First-principles data

Task: estimate the r2SCAN shifted to the HSE06 gap + SOC result for Sr3Tl2I8 (C2/m).
Answer: refractive index at 589 nm nearly normal to the ab plane 2.01, real part of the refractive index for E ∥ b at 589 nm 2.02 and refractive index n at 5° from [100] (λ = 589 nm) 2.07

Task: estimate the r2SCAN+rVV10 result for C16H13FO2S (P-1).
Answer: average electron effective mass 13.00 mₑ

Q: What does r2SCAN meta-GGA give for MoFe3Ir12 (P4/mmm)?
A: The Mo 4d orbital occupancy per atom is 5.1, the band center ε_4d − EF of occupied Mo states is -3.80 eV, the Fe 3d orbital occupancy per atom is 6.5, the band center ε_3d − EF of occupied Fe states is -3.60 eV, the Ir 5d orbital occupancy per atom is 7.9 and the band center ε_5d − EF of occupied Ir states is -3.54 eV.

Q: What does r2SCAN meta-GGA give for Li3Tb2SbS6 (C2/m)?
A: The effective mass of holes at 5° to the a-axis is 0.55 mₑ, the effective mass of holes at 5° to the ab-plane normal is 1.1 mₑ and the m*h,b is 1.6 mₑ.